DFT results

formula	space group	theory	E(VB) − E(VB−1) in the spin channel of the valence-band maximum [eV]
Ca2FeAlO5	Pnma	r2SCAN+U	0.00
VAs3O9	Cc	r2SCAN+U	0.07
Na3Cm2(BO3)3	Amm2	r2SCAN	0.26
ZnCrAs2O7	P2_1/c	r2SCAN+U	0.01